HSE06 predicts that InAl₃P₂Sb₂ (space group R3m) has a cell volume V (hexagonal axes) of 624.4 Å³ and a number of formula units Z of 3.

r2SCAN predicts that AlTiTaO₆ (space group P2) has a cell volume V of 182.3 Å³ and a number of formula units Z of 2.